Computed values

With DFT-HSE06, we obtain for cubic Fr2AgInCl6 (francium silver indium chloride) [Fm-3m, #225] a theoretical band gap of 2.39 eV.

With DFT-r2SCAN, we obtain for BaPd$_{2}$SnP [P4/nmm] a V$_{zz}$ at the P nucleus of 0.68 ×10²¹ V/m² and a P-site field-gradient asymmetry parameter of 0.00.

With DFT-HSE06, we obtain for bismuth selenide chloride [Pnma] a theoretical band gap of 2.53 eV.

Calculations on Sr$_{2}$Co$_{4}$GaSi$_{3}$ [P4mm] with DFT-r2SCAN yield an unscreened intraband plasma energy of 3.20 eV, a smallest principal Drude plasma energy ħω_p of 3.09 eV, a ħω of the lowest plasmon of 14.67 eV, a solar absorptance α$_{s}$ (opaque) of 50 %, a visible transmittance T$_{vis}$ at a film thickness of 10 nm of 36 % and a width of the photon-energy range with hyperbolic dispersion of 0.00 eV.